At the r2SCAN level, Ag₆La₅Ca (space group Cmmm, orthorhombic) shows a lanthanum 5d occupation number per atom of 2.3, an occupied La 5d band center relative to the Fermi level of -1.70 eV, a lanthanum 4f occupation number per atom of 0.1, an occupied La 4f band center relative to the Fermi level of -1.57 eV, a silver 4d occupation number per atom of 9.7 and an occupied Ag 4d band center relative to the Fermi level of -5.04 eV.
At the r2SCAN level, Ga₃Au₆Ca (space group P1, triclinic) shows a plasma energy of 4.39 eV, a vF,rms of 7.11 ×10⁵ m/s, a λ × ρ0 of 19.3 ×10⁻¹⁶ Ω m², a plasma frequency along the direction where it is lowest of 3.79 eV, a plasma frequency along the direction where it is highest of 4.88 eV and a ρλ product along the best axis of 16.3 ×10⁻¹⁶ Ω m².
At the r2SCAN+rVV10+SOC level, PtZrSe₄ (space group C2/m, monoclinic) (remark: doubtful: it includes the strain energy of another functional's geometry) shows an enthalpy of formation of -0.96 eV/atom.
According to r2SCAN, FeCr₃V₄ (space group P4/mmm, tetragonal) has an average QTAIM charge of V of 0.55 e, an average QTAIM charge of Cr of -0.39 e and an average QTAIM charge of Fe of -1.04 e.
According to r2SCAN, Ir₄BaB₄ (space group P4₂/n, tetragonal) has a calculated band gap Eg of 0.00 eV.
According to r2SCAN, MoPaScO₆ (space group P3̄1c, trigonal) has a nearest-neighbour Mo–O distance of 2.03 angstrom, a nearest-neighbour Sc–O distance of 2.16 angstrom and a nearest-neighbour Pa–O distance of 2.19 angstrom.
At the r2SCAN level, gamma-Bi₂Pt shows an enthalpy of formation of -0.22 eV/atom.
According to SCAN+rVV10, ZnY₃N (space group P4/mmm, tetragonal) has a V/N of 20.7 Å^3/atom.
According to HSE06 + SOC, electrons in Y2SiO5 (space group P21/c) has a Seebeck coefficient (1e+18 cm⁻³ doping, 300 K) of -482 μV/K, a Seebeck coefficient (1e+19 cm⁻³ doping, 300 K) of -287 μV/K, a Seebeck coefficient (1e+20 cm⁻³ doping, 300 K) of -124 μV/K and a Seebeck coefficient (1e+21 cm⁻³ doping, 300 K) of -55 μV/K.
According to HSE06, MnRbSb (space group P4/nmm, tetragonal) (on the lattice of RbMnAs) (remark: doubtful: this method may have relaxed the cell to another structure than the given one) has a calculated band gap Eg of 0.00 eV.
According to r2SCAN+U+rVV10, Cs2MnPdBr6 (space group Fm-3m) has an electron DOS mass mde of 0.54 m_0, a conduction band effective density of states Nc at 300 K of 9.8e+18 cm⁻³, an energy distance to the next-lowest conduction band with the same spin orientation of 1.59 eV, a separation between the spin-up and spin-down conduction band minima of 3.23 eV, a mh* of 1.4 m_0 and a density-of-states mass md* for holes of 5.2 m_0.
According to r2SCAN+U, IrCuBiO₅ (space group P1̄, triclinic) has a ⟨V_Bader⟩(Bi) of 16.6 Å3, a ⟨V_Bader⟩(Cu) of 10.4 Å3, a ⟨V_Bader⟩(Ir) of 11.8 Å3 and a ⟨V_Bader⟩(O) of 11.4 Å3.
According to r2SCAN+rVV10 with HSE06 band edges, ScSb(100) deposited on CuBSe₂(101) (remark: this method failed a lab check: a barrier's change between two metals on one substrate) has an electron Schottky barrier of 1.55 eV and a hole Schottky barrier of 0.80 eV.
At the r2SCAN+D4 level, Bi₂Sb₂Se₃ (space group R3̄m, rhombohedral) shows an enthalpy of formation of -0.30 eV/atom.
At the r2SCAN level, ZnTi₃CN (space group P3̄m1, trigonal) shows a plasma energy of 2.88 eV, a vF,rms of 3.09 ×10⁵ m/s, a λ × ρ0 of 19.4 ×10⁻¹⁶ Ω m², a plasma frequency along the direction where it is lowest of 1.36 eV, a plasma frequency along the direction where it is highest of 3.39 eV and a ρλ product along the best axis of 14.2 ×10⁻¹⁶ Ω m².
At the r2SCAN level, BaCaAu2As2 (space group P-3m1) shows a density of states at the Fermi level with spin-orbit coupling of 0.04 per eV per atom.